Simulation summary

[r2SCAN+rVV10] NaAgGaAlO4 (space group P2/m): CB to CB+1 separation ΔE at the CBM k-point = 1.27 eV, smallest energy separation to the next band among states near the valence band maximum = 0.03 eV, m_h* along the lightest direction = 1.79 m0, depth of the highest opposite-spin valence state below the valence band maximum = 0.00 eV, splitting between the top two valence bands at the VBM = 0.05 eV